DFT-PBEsol gives AgAuCu4 (#12) (uniaxially strained by -0.5% along [010]) a near-Fermi-level density of states (DOS, window half-width ≈ 0.4 eV) of 0.282 states/eV per atom, an energy relative to the unstrained structure of 0.032 meV/atom and a σ (uniaxial, tension positive) of -0.313 GPa.

DFT-r2SCAN gives Sr2IrCuIn4 (#38) an unscreened free-carrier plasma energy ħω_p of 3.77 eV, a smallest principal Drude plasma energy ħω_p of 3.16 eV, an energy of the lowest-lying plasmon of 11.48 eV, a Q_LSP (−ε′/ε″) at 633 nm of 0.19, a solar absorptivity of the opaque material of 41 % and a daylight transmission at 10 nm thickness of 32 %.

DFT-r2SCAN gives Sr2BiRuO6 (#12) a separation of the two highest valence bands in the VBM spin channel of 0.01 eV.

G0W0+BSE gives Na2H4ScO4Cl (#129) an EB of the lowest-lying direct exciton of 1.582 eV, a photon energy of the first optically allowed exciton resonance of 6.005 eV and a refractive index n at 589 nm with electron-hole interaction of 1.635.

DD-RSH-CAM predicts that gallium substituting for silicon (Ga_Si) in osmium sesquisilicide (Os2Si3) (#60) (crystallographic site 8d, x/a = 0.13, y/b = 0.4, z/c = 0.4) has an acceptor ionization energy (0/-1) of 0.00 eV and a charge-state transition level (0/-1) under the CBM of 1.17 eV.

TM gives Y3AlN (#221) ((111) biaxial strain, ε = +0.8%) a near-Fermi-level density of states (DOS, window half-width ≈ 0.2 eV) of 0.412 states/eV per atom, an energy relative to the unstrained structure of 1.679 meV/atom and an average in-plane stress (tensile positive) of 1.629 GPa.

r2SCAN+rVV10 gives Ba6Ge2ON (P21/c) a Ba 5d partial density of states at the Fermi level per eV per Ba atom of 0.32, a Ge 4s partial density of states at the Fermi level per eV per Ge atom of 0.010, a Ge 4p partial density of states at the Fermi level per eV per Ge atom of 2.38, an O 2p partial density of states at the Fermi level per eV per O atom of 0.023 and a N 2p partial density of states at the Fermi level per eV per N atom of 0.16.

DFT-r2SCAN predicts that MnPt4Cu4 (#139) has a lightness in the CIE L*a*b* color space of 82, a CIELAB a* (+ red, − green) of 1, a yellowness (b*) of 4 and a CIELAB chroma C* of 4.

r2SCAN+rVV10 predicts that orthorhombic Na3AgO2(110) deposited on cubic GeTe(100) has an ideal work of separation (W_sep) of 0.84 J/m², a shortest film–substrate distance of 1.82 Å and an interface dipole of -1.90 eV.

DFT-r2SCAN predicts that strontium monoaluminate (SrAl2O4) (#5) (remark: signs depend on the cell's orientation) has a lattice-mediated part of the Pockels coefficient r43 of -1.10 pm/V, a lattice-mediated part of the Pockels coefficient r22 of -1.14 pm/V, a lattice-mediated part of the Pockels coefficient r32 of -0.74 pm/V, a lattice-mediated part of the Pockels coefficient r12 of -0.61 pm/V, a lattice-mediated part of the Pockels coefficient r41 of 0.44 pm/V and a lattice-mediated part of the Pockels coefficient r63 of 0.34 pm/V.

r2SCAN+rVV10 gives LiSb4Te7 (#164) a spectral bandwidth of optical hyperbolicity of 0.00 eV, a CIELAB chroma of 1, a lightness in CIE L*a*b* colour space of 83, a CIELAB red–green component of 0.00, a CIE b* of -1 and a minimum plasma energy over polarizations of 1.00 eV.

r2SCAN+rVV10 predicts that HgGaSbTe (#160) (for T = 300 K) has a heat-carrier mean free path (median) of 14 nm, a median vg (heat carriers) of 1.6 km/s and a median lifetime of heat-carrying phonons of 8.3 ps.

DFT-r2SCAN predicts that SrBiO2F (P21/m) has an incompressibility of 43 GPa.

DFT-r2SCAN gives Ti4BC2 (#63) a reflectivity (450 nm) of 45 %, a reflectivity (550 nm) of 47 %, a reflectivity (633 nm) of 50 % and a reflectivity (650 nm) of 50 %.

r2SCAN, harmonic gives BiCu3O6 (#65) a maximum phonon wavenumber at the r2SCAN level of 658 cm⁻¹, a lowest r2SCAN phonon frequency at zone-boundary points q = G/2 (negative if imaginary) of 48 cm⁻¹, an upper edge divided by lower edge of the lowest-frequency gap in the r2SCAN phonon spectrum (set to 1 without a gap) of 1 and a harmonic vibrational heat capacity per unit volume at 298 K calculated with r2SCAN of 2.966 MJ/(m³·K).

PBEsol+DMFT predicts that sulfur substituting for iodine (S_I) in Cs2LiCrI6 (#164) (1 in every 18 substituted) has a highest long-lived on-site d-electron moment in the paramagnetic (PM) phase of 3.394 Bohr magnetons and a largest instantaneous d-electron local moment of 3.572 Bohr magnetons.

r2SCAN with HSE06 band edges predicts that a native magnesium interstitial (Mg_i) in magnesium orthotellurate (Mg3TeO6) (#146) (growth conditions giving the lowest defect formation energy) (remark: further charges may be stable) has a formation energy for EF in the middle of the band gap of 1.57 eV.

DFT-r2SCAN predicts that Ag4InGa (#12) (remark: elastically unstable) has a theoretical density of 9.15 g/cm3.

TM gives AgZn2InSe4 (I-42m) a harmonic average of the effective mass of holes over crystal directions of 0.210 m_e.

DFT-r2SCAN predicts that RuAg (#51) has a theoretical density of 11.11 g/cm3, an average nearest-neighbor distance ⟨dNN⟩ of 2.547 Å, a unit-cell edge length a of 4.373 Å, a lattice parameter b of 2.693 Å, a cell length c of 5.307 Å and an average Ag-site bond length (12 nearest neighbors) of 2.846 Å.

DFT-r2SCAN gives Ba2Pd6SiB (#166) a lightness in the CIE L*a*b* color space of 76, a CIELAB a* (+ red, − green) of -1, a yellowness (b*) of 6 and a CIELAB chroma C* of 6.

DFT-HSE06 predicts that LiY2CrO6 (#14) has a calculated Eg of 2.07 eV.

DFT-r2SCAN gives CaGa2As2O7 (#155) an average self-force constant of Ca of 95 N/m, an average self-force constant of Ga of 389 N/m, an average self-force constant of As of 407 N/m and an average self-force constant of O of 244 N/m.

DFT-r2SCAN predicts that HfTiV2Ge2 (#107) has a volume dependence of the magnetic moment, ∂ln m/∂ln V of 6.06 and a bulk modulus (K) of 139 GPa.